DFT results

formula; space group; system; method; calculated lowest direct bandgap [eV]
CsKH₂S₂; Pm, monoclinic; -1% biaxial strain in the (100) plane; GGA-PBEsol; 2.945